Calculated properties

Compound; Symmetry; Functional; Remark; Result
Rb2KTeH; P4/mmm; r²SCAN+D3(BJ)-ATM; -; "volume of the unit cell 164.4 Å³; number of formula units Z 1"
AlB2N2P; P-6m2; PET-OMat-S+D3(BJ) (machine-learned potential); -; "cell volume (Z = 2) 155.9 Å³; volume per atom 12.99 Å³"
Hg2Mg3S2Te3; Imm2; HISS; -; "conventional cell volume 586.1 Å³; number of atoms in the cell 20"
NaHf2NS2; P-3m1; r2SCAN meta-GGA; -; "unit cell volume 97.56 Å³; number of atoms in the cell 6"
Ta2RhAl3; P63/mmc; mBEEF; -; "unit cell volume 179.1 Å³; number of formula units Z 2"
chalcopyrite CuGaTe2; I-42d; r²SCAN+rVV10; -; unit cell volume (16 atoms) 430.6 Å³
Cr3Si; Pm-3n; optB88-vdW; -; unit-cell volume (Z = 2) 91.68 Å³
BeCdSeTe; R3m; DFT (PBE); -; "unit-cell volume (hexagonal axes, 12 atoms) 256.8 Å³; volume per atom 21.40 Å³"
In2Sn2O7; Fd-3m; PBE+SOC; -; "unit-cell volume 1115 Å³; number of atoms in the cell 88"
RhIr2Al4; R-3m; HSE06 hybrid DFT; -; volume of the conventional unit cell (hexagonal axes, Z = 3) 307.6 Å³
In3Al5N8; Cm; PET-OMat-S (machine-learned potential); -; unit cell volume (32 atoms) 399.8 Å³
Sr5GaSi2; I4/mcm; r2SCAN meta-GGA; -; "unit cell volume 1076 Å³; number of atoms in the cell 32"
WRe2B; Pnma; r2SCAN meta-GGA; -; "unit-cell volume 202.2 Å³; number of formula units Z 4"
Mn2NF; R-3m; r2SCAN meta-GGA; "not the ground state; doubtful"; "unit cell volume (hexagonal axes) 142.3 Å³; number of formula units Z 3"
NaPtGaO4; Imma; r2SCAN meta-GGA; -; volume of the unit cell (28 atoms) 329.3 Å³
Sr2Mg4Zn3Al; P-4m2; r2SCAN meta-GGA; -; "conventional cell volume 245.5 Å³; number of formula units Z 1"